Computed values

## HgGa4P4S (space group R3m)
r2SCAN results
electron effective mass: 0.13 electron masses

## Ruddlesden–Popper Ba₃O₇Zr₂
r2SCAN results
remark: without LO-TO splitting
highest zone-center phonon: 660 cm⁻¹

## amorphous Hf₃₃.₄Al₁.₈O₅₅.₈N₉.₁
r2SCAN+rVV10 results
remark: a learned potential made the glass
electronic dielectric constant: 4.83
static dielectric constant: 22.5

## orthorhombic F₁₂GeS₂ (space group Pnnm, No. 58)
r2SCAN+rVV10 results
electron density of states mass: 6.5 m_e
effective density of conduction states at 300 K: 4.1e+20 per cm³
distance to the next conduction band: 0.00 eV
hole mass: 3.5 m_e
hole density of states mass: 6.1 m_e
effective density of valence states at 300 K: 3.8e+20 per cm³

## orthorhombic C₈H₆CdCl₂N₄ (space group Cmcm, No. 63), electrons as charge carriers
r2SCAN + SOC results
highest power factor over relaxation time (300 K): 7.4 ×10¹⁰ W/(m K² s)
highest power factor over relaxation time (600 K): 11 ×10¹⁰ W/(m K² s)
highest power factor over relaxation time (900 K): 12 ×10¹⁰ W/(m K² s)

## tetragonal Ga₂Se₂Te (space group I4₁md, No. 109), H in an interstitial position (Hᵢ)
r2SCAN+rVV10 with HSE06 band edges results
transition level above valence band (+1/-1): 1.49 eV
transition level below conduction band (+1/-1): 1.04 eV

## tetragonal As₂Ni₇Sb (space group I4/mmm, No. 139)
r2SCAN results
mean Bader basin volume (Ni): 11.7 Å³
mean Bader basin volume (Sb): 16.9 Å³
mean Bader basin volume (As): 15.2 Å³

## tetragonal Al₂GeMgN₄ (space group I4̄2m, No. 121)
r2SCAN results
highest polar longitudinal frequency: 856 cm-1

## Chevrel-phase NpMo6Se8 (space group R-3), +1% biaxial strain in the (0001) plane
r2SCAN results
magnetic moment: 0.26 μB per atom

## L11 CuPt (space group R3̄m, No. 166), +4.5% biaxial strain parallel to (112̄0), zero out-of-plane strain
PBEsol results
lowest optical phonon at the zone centre (negative if imaginary): 86.65 cm⁻¹

## Si0.03125Ge0.96875/GaAs0.375P0.375Sb0.25 on Ge(110)
HSE06 + SOC results
remark: this method failed a lab check: barrier for electrons
electron barrier from the first layer into the second: 0.243 eV

## Y5Zn2Te2 (space group Cmcm)
r2SCAN+rVV10 results
nearest neighbours (Zn–Zn): 2.58 Å
nearest neighbours (Y–Zn): 2.95 Å
nearest neighbours (Y–Te): 3.13 Å

## hexagonal Al₂CaO₄
GW (G0W0 from r2SCAN) results
calculated band gap: 7.35 eV

## hexagonal DyInZn (space group P6₃/mmc, No. 194)
r2SCAN results
formation energy: -0.54 eV per atom

## hexagonal PrRhSn (space group P6̄2m, No. 189)
r2SCAN results
interband ε2 (3 eV): 18
interband ε2 (5 eV): 9.4

## amorphous Al69La31 oxide
r2SCAN+rVV10 results
remark: a learned potential made the glass
Cahill-Pohl minimum thermal conductivity at 300 K: 1.0 W/(m K)
Cahill-Pohl minimum thermal conductivity at high temperature: 1.2 W/(m K)
longitudinal speed of sound: 5.77 km/s
transverse speed of sound: 3.11 km/s